First-principles data

crystal & space group & system & method & calculated energy gap [eV] \\
\hline
Cu3InAlBi3 & P3m1 & - & r2SCAN+rVV10 & 0.0 \\
Zr4Pd4In2BiSb & I-4 & +0.5% biaxial strain in the (001) plane & DFT-HSE06 & 0.6 \\